First-principles data

DFT (r2SCAN) predicts that NbW7 (space group P4/mmm) has a shear modulus μ of 145 GPa, an E of 376 GPa, a ν of 0.29, a theoretical density of 17.8 g/cm^3, a K of 300 GPa and a universal anisotropy index A^U of 0.06.
hybrid DFT (HSE06) predicts that the (010) surface plane of Sr3In2Sn2 (space group No. 71) (9.8 Å film) has a DOS within ~0.2 eV of E_F of 0.431 states/eV per atom.
r2SCAN+rVV10 predicts that monolayer PdSe2 on TaN(100) (remark: the sheet didn't stay whole) has a sheet-to-surface distance of 2.536 angstrom, a contact work function of 3.140 eV and a vacuum-level shift ΔE_vac upon sheet adsorption of 1.936 eV.
r2SCAN+U gives Ti2RuIr2SiO12 (space group No. 65) a volume per atom of 10.1 Å³ per atom.
PET-OMAD-S (machine-learned potential) predicts that CdPbAs2 (space group Amm2) has a lowest Γ-point phonon frequency excluding acoustic modes (imaginary reported as negative) of 24.71 cm-1.
DFT (r2SCAN) gives Ag9Si2O8(NO3) (space group No. 1) a shear modulus μ of 13.8 GPa, an E of 39.2 GPa, a ν of 0.42, a theoretical density of 6.34 g/cm^3, a K of 67.5 GPa and a universal anisotropy index A^U of 1.4.
r2SCAN+rVV10 predicts that C14H16N6NiO4S2 (space group No. 2) has an elastic stiffness constant C45 of 0.8 GPa, an elastic stiffness constant C46 of 3.2 GPa and an elastic stiffness constant C56 of -0.7 GPa.
DFT (r2SCAN) gives the 119Sn Mössbauer resonance in Sn5(PO4)6 (space group No. 148) a mean IS (vs. CaSnO3 or SnO2) of 0.69 mm/s.